YIr2B2C [I4/mmm] was studied in r2SCAN, where its unit cell volume equals 150.0 Å³ and its number of atoms in the cell equals 12.

Within PBE0-1/3, Hg2SnGeAs4 [I-4] is found to have a unit cell volume (16 atoms) of 422.6 Å³.

Au9CuAg2 [Cmmm] was studied in r2SCAN, where its unit-cell volume (24 atoms) equals 408.5 Å³ and its volume per atom equals 17.02 Å³.

Within MACE-MPA-0+D3(BJ) (machine-learned potential), SrMgFeH6 [F-43m] is found to have a unit cell volume (36 atoms) of 320.9 Å³.